Simulation summary

At the r²SCAN level, ScHf<sub>2</sub>Zn (I4/mmm, tetragonal) shows an average Bader charge of Sc of 1.37 e, an average Bader charge of Hf of -0.06 e and an average Bader charge of Zn of -1.24 e.

At the r²SCAN level, Y7Ru2Bi2 (Imm2) shows an average Bader charge of Y of 1.38 e, an average Bader charge of Ru of -2.94 e and an average Bader charge of Bi of -1.91 e.

At the r²SCAN level, La6CuGa5 (Cmmm) shows an average Bader charge of La of 1.22 e, an average Bader charge of Cu of -1.02 e and an average Bader charge of Ga of -1.26 e.

According to r²SCAN, Ti<sub>2</sub>Ni<sub>3</sub>Pt<sub>4</sub> (C2/m, monoclinic) has an average Bader charge of Ti of 1.61 e, an average Bader charge of Ni of 0.02 e and an average Bader charge of Pt of -0.82 e.

According to r2SCAN+rVV10, Rb<sub>3</sub>Mg<sub>2</sub>I<sub>2</sub>Br<sub>5</sub> (I4/mmm, tetragonal) has an average Bader charge of Rb of 0.85 e, an average Bader charge of Mg of 1.72 e, an average Bader charge of I of -0.82 e and an average Bader charge of Br of -0.87 e.

At the r²SCAN level, ZrNb<sub>3</sub> (Cmcm, orthorhombic) shows an average Bader charge of Zr of 0.80 e and an average Bader charge of Nb of -0.27 e.

At the r²SCAN level, Ca<sub>3</sub>Al<sub>2</sub>P<sub>4</sub> (C2/c, monoclinic) shows an average Bader charge of Ca of 1.46 e, an average Bader charge of Al of 2.16 e and an average Bader charge of P of -2.18 e.

At the r²SCAN level, ScV<sub>2</sub>Ru<sub>3</sub> (P4/mmm, tetragonal) shows an average Bader charge of Sc of 1.49 e, an average Bader charge of V of 1.13 e and an average Bader charge of Ru of -1.25 e.

According to r2SCAN+rVV10, NaMgIn<sub>2</sub>Cl<sub>5</sub> (Cmc2<sub>1</sub>, orthorhombic) has an average Bader charge of Na of 0.88 e, an average Bader charge of Mg of 1.74 e, an average Bader charge of In of 0.76 e and an average Bader charge of Cl of -0.83 e.

At the r²SCAN level, BaSr<sub>3</sub>Ca<sub>2</sub>Mo<sub>2</sub>O<sub>12</sub> (R3m, rhombohedral) shows an average Bader charge of Ba of 1.60 e, an average Bader charge of Sr of 1.66 e, an average Bader charge of Ca of 1.55 e, an average Bader charge of Mo of 2.90 e and an average Bader charge of O of -1.29 e.

According to r²SCAN, Eu(OH)<sub>2</sub>Cl (P2<sub>1</sub>/m, monoclinic) has an average Bader charge of Eu of 2.16 e, an average Bader charge of O of -1.28 e, an average Bader charge of H of 0.58 e and an average Bader charge of Cl of -0.77 e.

According to r2SCAN+rVV10, RbKAuAs (Ama2, orthorhombic) has an average Bader charge of Rb of 0.73 e, an average Bader charge of K of 0.76 e, an average Bader charge of Au of -0.55 e and an average Bader charge of As of -0.94 e.